DFT results

beryllium oxide (10-10) (P6_3mc) on an iridium oxide (101) (P4_2/mnm) substrate | r²SCAN+rVV10 (remark: this method missed its lab check) | clamped-ion relative permittivity of the film in the thickness direction 2.95
zinc gallate (110) (Fd-3m) on a FeCo (110) (Pm-3m) substrate | r²SCAN+rVV10 (remark: carriers leaked into the film; this method missed its lab check) | clamped-ion relative permittivity of the film in the thickness direction 3.90
strontium hafnate (010) (Pnma) on a copper (100) (Fm-3m) substrate | r²SCAN+rVV10 (remark: this method missed its lab check) | clamped-ion relative permittivity of the film in the thickness direction 4.09
gallium oxide (0001) (R-3c) on a palladium (111) (Fm-3m) substrate | r²SCAN+rVV10 (remark: this method missed its lab check) | clamped-ion relative permittivity of the film in the thickness direction 3.94